- trigonal Al<sub>2</sub>GaSb<sub>3</sub> in P3m1: LDA unit cell volume (6 atoms) 169.1 Å³
- trigonal AlGaNP in P3m1: PBEsol cell volume (Z = 1) 61.72 Å³
- tetragonal Sn<sub>2</sub>Ta in I4/mcm: vdW-DF3-opt2 conventional cell volume (Z = 4) 266.6 Å³
- orthorhombic CuMgPd in Imma: r2SCAN unit cell volume 184.4 Å³, number of formula units Z 4